Calculated properties

Crystal  Space group  Theory  Result
anti-rutile NTi2  -  r2SCAN meta-GGA  unit-cell volume 73.62 Å³; number of formula units Z 2; volume per atom 12.27 Å³
Cl6Cs2Mn  No. 225  r2SCAN+U+rVV10  volume of the conventional unit cell (Z = 4) 1030 Å³
Sn4SSeTe2  P-1  DFT (PBEsol)  cell volume V 222.7 Å³; number of formula units Z 1; volume per atom 27.84 Å³
B12Nb  No. 225  LAK  volume of the unit cell (52 atoms) 398.8 Å³
Cs2Cu2TiTe4  C222  r2SCAN+rVV10  unit cell volume (Z = 2) 574.6 Å³; volume per atom 31.92 Å³
NaBaSF  P4/nmm  r2SCAN+D3(BJ)  volume of the conventional unit cell 177.2 Å³; number of formula units Z 2
Al3Er2N5  No. 10  r2SCAN meta-GGA  unit cell volume 245.2 Å³; number of atoms in the cell 20
Li2O5Zn4  No. 82  r2SCAN meta-GGA  cell volume (22 atoms) 238.3 Å³